{"compound": "orthorhombic ZnBeO₂", "space_group": "#33", "system": "(100) slab", "method": "r2SCAN+rVV10", "surface formation energy [J m⁻²]": 1.4}
{"compound": "tetragonal MgCd₂ZnTe₄", "space_group": "#82", "method": "r2SCAN with spin-orbit coupling", "valley splitting energy at the top of the valence band with the r2SCAN meta-GGA [meV]": 0.000}
{"compound": "Ba4SeS3", "space_group": "P2/m", "system": "at 600 K", "method": "r2SCAN+rVV10", "frequency at which the normalised accumulated lattice thermal conductivity for 100 nm crystallites reaches 50% [cm^-1]": 54, "frequency at which the normalised accumulated lattice thermal conductivity for 100 nm crystallites reaches 90% [cm^-1]": 106}
{"compound": "Sr3Pd4Ge2", "space_group": "C2/m", "method": "r²SCAN", "nearest-neighbour bond length d(Pd–Ge) [Å]": 2.48, "nearest-neighbour bond length d(Sr–Pd) [Å]": 3.07}
{"compound": "monoclinic GaTe", "system": "n-type carriers", "method": "HSE06 + SOC", "largest ratio of power factor to scattering time at 600 K with a thermopower of at least 100 μV/K in magnitude [×10¹⁰ W/(m K² s)]": 34}
{"compound": "rhombohedral ZnMnF₆", "space_group": "#148", "method": "Slack's formula on r2SCAN+U's elastic constants", "lattice thermal conductivity estimated with the Slack equation at 300 K [W/mK]": 9.65}
{"compound": "triclinic Fe₃Ga₂Si₃", "space_group": "#2", "method": "HSE", "maximum absolute site-projected moment within Fe spheres [μB]": 1.78}
{"compound": "orthorhombic W₂RhIr₅", "space_group": "#38", "method": "r²SCAN", "remark": "metallic, and in good metals electrons carry most of the heat", "Pugh ratio (K/G)": 1.86, "longitudinal speed of sound [km s⁻¹]": 5.55, "transverse speed of sound [km s⁻¹]": 3.10, "average sound speed v_avg [km s⁻¹]": 3.45, "Debye temperature [K]": 423, "glass limit of κ_lat [W/mK]": 1.1}
{"compound": "hexagonal GeNb₄Se₈", "space_group": "#194", "method": "r²SCAN", "enthalpy of formation [eV/atom]": -0.9}
{"compound": "triclinic LiMoCl₆", "space_group": "#1", "method": "r2SCAN+U+rVV10", "depth of the other spin channel's band edge below the valence band maximum [eV]": 0.08, "opposite-spin conduction band edge above the CBM [eV]": 0.16}
{"compound": "triclinic ScPSe₄", "space_group": "#2", "system": "positive charge carriers (holes)", "method": "r2SCAN + SOC", "remark": "The undoped crystal's own electrons and holes change the coefficient by 10 μV/K or more up to 10¹⁸ per cm³ at 900 K, and the second set's often at heavier doping and lower temperature too. Those values hang on the gap, and on giving electrons and holes the same relaxation time. r2SCAN usually makes a gap too narrow. HSE06 gives these bands a gap of 1.72 eV", "Seebeck coefficient at 300 K and a carrier concentration of 1e+18 cm⁻³ [μV K⁻¹]": 616, "Seebeck coefficient at 300 K and a carrier concentration of 1e+19 cm⁻³ [μV K⁻¹]": 418, "Seebeck coefficient at 300 K and a carrier concentration of 1e+20 cm⁻³ [μV K⁻¹]": 224, "Seebeck coefficient at 300 K and a carrier concentration of 1e+21 cm⁻³ [μV K⁻¹]": 60}
{"compound": "monoclinic Na₃NdSc₂Te₆", "space_group": "#12", "system": "Sc_Nd, in the growth regime where the defect forms most readily", "method": "r2SCAN+rVV10 with HSE06 band edges", "defect formation energy of the 0 charge state for E_F at the valence band edge [eV]": -0.08}
{"compound": "BaCu2(PO4)2", "space_group": "P-1", "method": "r²SCAN", "energy above hull (E_hull) [meV atom⁻¹]": 10, "cohesive energy E_c [eV/atom]": 5.20, "crystallographic density D_x [g cm⁻³]": 4.68}
{"compound": "orthorhombic Ba₄AgAuO₆", "space_group": "#63", "system": "Auᵢ, in the growth regime where the defect forms most readily", "method": "r2SCAN with HSE06 band edges", "remark": "further charges may be stable", "defect formation energy of the 0 charge state for E_F at the valence band edge [eV]": 3.73, "defect formation energy of the -1 charge state for E_F at the valence band edge [eV]": 5.96}
{"compound": "monoclinic K₂Pt(H₂O₂)(CN)₄", "space_group": "#15", "method": "r²SCAN", "electric field gradient V_zz at K [×10²¹ V/m²]": 1.90, "asymmetry parameter η of the K EFG tensor": 0.76, "K quadrupolar coupling constant C_Q (absolute value) [MHz]": 2.77, "position of the highest-frequency peak in the potassium NQR spectrum [MHz]": 1.51, "electric field gradient V_zz at O [×10²¹ V/m²]": 27.9, "asymmetry parameter η of the O EFG tensor": 0.74}
{"compound": "substitutional Se impurity (Ge or Si site) at the Si₀.₇₅Ge₀.₂₅-on-Si(001) interface", "system": "0.84×10¹⁴/cm²", "method": "r²SCAN", "remark": "the alloy is an ordered stand-in", "segregation energy relative to bulk silicon [eV]": -0.07, "ΔE_seg (Si₀.₇₅Ge₀.₂₅ bulk → interface) [eV]": 0.02}